Calculations on a (112̄0)-oriented surface of Ca₃MoO₆ (R3̄, #148) with band alignment (HSE06, as a correction to r2SCAN+rVV10) (remark: from the mean of two faces 0.7 eV apart; about 0.6 eV less on a face of like energy) yield a minimum band offset relative to CdTe (HSE06) of 0.44 eV and a HSE06 hole injection barrier from CdTe at the lowest-energy surface of 0.44 eV.